{"compound": "MnFeO(BO3)", "space_group": "Pnma", "method": "r2SCAN+U", "magnetic moment [μB/formula unit]": 0.00}